When galena (lead(II) sulfide) is calculated with rVV10, the volume of the conventional unit cell is 219.4 Å³ and the number of formula units Z is 4.
When KFeO2 (R32) is calculated with r2SCAN+U, the volume of the unit cell (hexagonal axes, 24 atoms) is 388.1 Å³ and the volume per atom is 16.17 Å³.
We ran r²SCAN on CdZn3Ca2Se2Te4 (C2) and found that its unit cell volume is 765.7 Å³ and its number of formula units Z is 2.
When Mo4Ti (R-3m) is calculated with EAM (force field), the volume of the unit cell (hexagonal axes, 15 atoms) is 239.7 Å³.
We ran r²SCAN on IrCa4 (Fd-3m) and found that its cell volume V (80 atoms) is 3330 Å³.
We ran r²SCAN on InNi2Mg (P6_3/mmc) and found that its volume of the unit cell (Z = 2) is 120.1 Å³ and its volume per atom is 15.01 Å³.
When yttrium sesquitelluride (Y2Te3) (Fddd) is calculated with r2SCAN+rVV10, the conventional cell volume is 2769 Å³, the number of formula units Z is 16 and the volume per atom is 34.61 Å³.
When Na2AsF5 (I4mm) is calculated with rSCAN, the cell volume is 211.0 Å³ and the number of atoms in the cell is 16.
When Ni2P5O15 (P2/c) is calculated with r2SCAN+U, the cell volume V (Z = 2) is 528.9 Å³ and the volume per atom is 12.02 Å³.
When rhombohedral CsGeBr3 (R3m) is calculated with vdW-DF-cx, the conventional cell volume (hexagonal axes, Z = 3) is 512.6 Å³.
We ran mBEEF on In3Sc2YTe6 (C2/m) and found that its cell volume is 775.9 Å³ and its number of atoms in the cell is 24.
When NbW2TiC4 (Pmm2) is calculated with MACE-MPA-0 (machine-learned potential), the unit cell volume is 85.52 Å³ and the number of atoms in the cell is 8.
We ran PBEsol on Bi2Sn8AsP3 (Pm) and found that its unit cell volume is 355.6 Å³, its number of atoms in the cell is 14 and its volume per atom is 25.40 Å³.
We ran r²SCAN on CdSc3O (Pm-3m) and found that its unit cell volume is 86.65 Å³, its number of formula units Z is 1 and its volume per atom is 17.33 Å³.
We ran PBE on MoSi2N4 (P6_3/mmc) and found that its volume of the unit cell is 159.7 Å³ and its number of formula units Z is 2.
We ran r²SCAN on RbZn2BO3Br2 (R32) and found that its unit cell volume (hexagonal axes) is 634.2 Å³ and its number of formula units Z is 3.
When Li3Cd (Fm-3m) is calculated with LDA, the unit cell volume is 259.4 Å³ and the number of atoms in the cell is 16.
When CaCu5-type lanthanum pentanickel (P6/mmm) is calculated with PBE, the volume of the conventional unit cell is 86.34 Å³, the number of atoms in the cell is 6 and the volume per atom is 14.39 Å³.
When C11b NbSi2 (I4/mmm) is calculated with SCAN, the unit cell volume (6 atoms) is 88.28 Å³ and the volume per atom is 14.71 Å³.
When LiMgAs (F-43m) is calculated with r²SCAN, the volume of the unit cell is 234.8 Å³ and the number of formula units Z is 4.
We ran r²SCAN on thorium nitride fluoride (ThNF) (Pnma) and found that its unit-cell volume is 179.8 Å³, its number of formula units Z is 4 and its volume per atom is 14.98 Å³.
When Sc2PbSnO6 (R3) is calculated with r²SCAN, the unit-cell volume (hexagonal axes) is 391.6 Å³ and the number of atoms in the cell is 30.
We ran PBEsol on SnAuLi (P6_3/mmc) and found that its volume of the unit cell (6 atoms) is 113.5 Å³.
When ZrSi5Ge6 (P3m1) is calculated with PET-MAD-S 1.6 (machine-learned potential), the volume of the unit cell is 269.9 Å³, the number of atoms in the cell is 12 and the volume per atom is 22.49 Å³.